Formula	Symmetry	Method	Remark	Result
K4Mn2O5	P2_1/c, No. 14	PBE+U	another spin order may be lower	total spin moment per formula unit 8.00 μB
HgCd2F6	I4/mmm, No. 139	r2SCAN+rVV10	-	net magnetic moment 0.00 μB/formula unit